DFT results

Crystal  Symmetry  Theory  Result
VRhPt6  P4/mmm  r2SCAN + spin-orbit coupling  orbital moment per V atom (M ∥ c) 0.054 μ_B; orbital moment μ$_{L}$ of V for spins parallel to the a axis 0.080 μ_B
Fe$_{6}$Al$_{2}$B  Fm$\bar{3}$m, cubic  r2SCAN + spin-orbit coupling  orbital moment μ$_{L}$ of Fe for spins parallel to the a axis 0.052 μ_B
CoNi8Ir2  C2/m  r2SCAN + spin-orbit coupling  m$_{orb}$(Co) for M ∥ [203] 0.066 μ_B; orbital moment μ$_{L}$ of Co for b-axis magnetisation 0.068 μ_B
YCoBC  P4/nmm, tetragonal  r2SCAN + spin-orbit coupling  orbital moment μ$_{L}$ of Co for spins parallel to the a axis 0.065 μ_B
Ta6MnIn  Pm-3  r2SCAN + spin-orbit coupling  orbital moment μ$_{L}$ of Ta for spins parallel to the a axis -0.037 μ_B; orbital moment μ$_{L}$ of Mn for spins parallel to the a axis -0.033 μ_B; orbital moment μ$_{L}$ of In for spins parallel to the a axis 0.003 μ_B
BaYFe$_{2}$O$_{5}$  P4/mmm, tetragonal  r2SCAN + spin-orbit coupling  orbital moment per Fe atom (M ∥ c) 0.012 μ_B; orbital moment μ$_{L}$ of Fe for spins parallel to the a axis 0.038 μ_B
Fe$_{3}$Ni  I4/mmm, tetragonal  r2SCAN + spin-orbit coupling  orbital moment per Ni atom (M ∥ c) 0.052 μ_B; orbital moment μ$_{L}$ of Ni for spins parallel to the a axis 0.062 μ_B
Y$_{2}$Co$_{2}$Sn  Cmmm, orthorhombic  r2SCAN + spin-orbit coupling  orbital moment μ$_{L}$ of Co for spins parallel to the a axis 0.070 μ_B; orbital moment per Co atom (M ∥ c) 0.065 μ_B
CuCoMn4S8  F-43m  r2SCAN + spin-orbit coupling  orbital moment μ$_{L}$ of Cu for spins parallel to the a axis 0.019 μ_B; orbital moment μ$_{L}$ of Co for spins parallel to the a axis 0.089 μ_B
ZrTiMn$_{2}$  P4/mmm, tetragonal  r2SCAN + spin-orbit coupling  orbital moment per Ti atom (M ∥ c) -0.009 μ_B
BaLaMnSe4  Cmcm  r2SCAN + spin-orbit coupling  orbital moment μ$_{L}$ of La for b-axis magnetisation -0.001 μ_B; orbital moment per La atom (M ∥ c) -0.004 μ_B
Na5CoO2S  P4/mmm  r2SCAN + spin-orbit coupling  orbital moment per Co atom (M ∥ c) 0.010 μ_B; orbital moment μ$_{L}$ of Co for spins parallel to the a axis 0.071 μ_B
Ti$_{2}$MnSi$_{2}$  Immm, orthorhombic  r2SCAN + spin-orbit coupling  orbital moment μ$_{L}$ of Ti for b-axis magnetisation -0.004 μ_B; orbital moment per Ti atom (M ∥ c) 0.001 μ_B
CrV$_{2}$Se$_{4}$S$_{2}$  P3m1, trigonal  r2SCAN + spin-orbit coupling  orbital moment per Cr atom (M ∥ c) -0.047 μ_B
Sc$_{5}$Co$_{2}$RhIn$_{2}$  P4/mbm, tetragonal  r2SCAN + spin-orbit coupling  orbital moment μ$_{L}$ of Co for spins parallel to the a axis 0.032 μ_B
VFeNiGa  I-4m2  r2SCAN + spin-orbit coupling  orbital moment per Ni atom (M ∥ c) 0.011 μ_B; orbital moment μ$_{L}$ of Ni for spins parallel to the a axis 0.005 μ_B
VGa  P4/mmm  r2SCAN + spin-orbit coupling  orbital moment per V atom (M ∥ c) -0.022 μ_B; orbital moment μ$_{L}$ of V for spins parallel to the a axis -0.018 μ_B
SrFeGe$_{3}$  I4mm, tetragonal  r2SCAN + spin-orbit coupling  orbital moment per Fe atom (M ∥ c) 0.047 μ_B; orbital moment μ$_{L}$ of Fe for spins parallel to the a axis 0.074 μ_B
WMn$_{2}$B$_{4}$  Immm, orthorhombic  r2SCAN + spin-orbit coupling  orbital moment μ$_{L}$ of W for spins parallel to the a axis 0.000 μ_B; orbital moment μ$_{L}$ of Mn for spins parallel to the a axis 0.029 μ_B; orbital moment μ$_{L}$ of Mn for b-axis magnetisation 0.033 μ_B
VZn$_{2}$  I4/mmm, tetragonal  r2SCAN + spin-orbit coupling  orbital moment per V atom (M ∥ c) -0.021 μ_B; m$_{orb}$(V) for M ∥ [1 $\bar{1}$ 0] -0.025 μ_B
ZrCoRhIn  F-43m  r2SCAN + spin-orbit coupling  orbital moment per Co atom (M ∥ c) 0.054 μ_B; orbital moment μ$_{L}$ of Co for spins parallel to the a axis 0.054 μ_B
Ti$_{3}$Co$_{4}$Sn  P4/mmm, tetragonal  r2SCAN + spin-orbit coupling  orbital moment per Co atom (M ∥ c) 0.037 μ_B; orbital moment μ$_{L}$ of Co for spins parallel to the a axis 0.038 μ_B
TiFeNiPt  Pmmm  r2SCAN + spin-orbit coupling  orbital moment per Pt atom (M ∥ c) 0.035 μ_B
Cu$_{2}$CoTi$_{3}$S$_{8}$  R$\bar{3}$m, rhombohedral  r2SCAN + spin-orbit coupling  orbital moment per Cu atom (M ∥ c) 0.002 μ_B; orbital moment per Ti atom (M ∥ c) -0.003 μ_B; orbital moment μ$_{L}$ of Cu for spins parallel to the a axis 0.004 μ_B; orbital moment μ$_{L}$ of Ti for spins parallel to the a axis -0.003 μ_B
KNa$_{2}$MnS$_{4}$  I$\bar{4}$2m, tetragonal  r2SCAN + spin-orbit coupling  orbital moment per Mn atom (M ∥ c) -0.006 μ_B; orbital moment μ$_{L}$ of Mn for spins parallel to the a axis -0.009 μ_B
ThCo2Ge2  I4/mmm  r2SCAN + spin-orbit coupling  orbital moment per Co atom (M ∥ c) 0.050 μ_B; orbital moment μ$_{L}$ of Co for spins parallel to the a axis 0.058 μ_B
Sr$_{6}$YCr(BO$_{3}$)$_{6}$  R$\bar{3}$, rhombohedral  r2SCAN + spin-orbit coupling  orbital moment per Cr atom (M ∥ c) -0.026 μ_B; orbital moment μ$_{L}$ of Cr for spins parallel to the a axis -0.025 μ_B
TlMn(BO$_{3}$)$_{2}$  P$\bar{1}$, triclinic  r2SCAN + spin-orbit coupling  local orbital moment on Mn with [−0.58 1 −0.50] as the spin quantisation axis -0.025 μ_B
Co$_{2}$NiIr$_{3}$  Cmmm, orthorhombic  r2SCAN + spin-orbit coupling  orbital moment μ$_{L}$ of Ni for b-axis magnetisation -0.011 μ_B
Mn2V3O8  C2/m  r2SCAN + spin-orbit coupling  local orbital moment on Mn with [0.30 0.20 1] as the spin quantisation axis -0.003 μ_B; local orbital moment on Mn with [1 0.33 −0.97] as the spin quantisation axis -0.002 μ_B
Fe$_{2}$CoNi$_{8}$  C2/m, monoclinic  r2SCAN + spin-orbit coupling  orbital moment μ$_{L}$ of Co for b-axis magnetisation 0.061 μ_B
YVS$_{3}$  Pnma, orthorhombic  r2SCAN + spin-orbit coupling  orbital moment per V atom (M ∥ c) -0.031 μ_B; orbital moment μ$_{L}$ of V for b-axis magnetisation -0.030 μ_B